Computed values

Task: estimate the r²SCAN+D3(BJ) result for ordered Rb₀.₇₅Na₀.₂₅Br [Pm3̄m, No. 221] (remark: doubtful: it includes the strain energy of another functional's geometry).
Answer: energy of mixing from NaBr and RbBr in the Fm-3m structure 60.84 meV/atom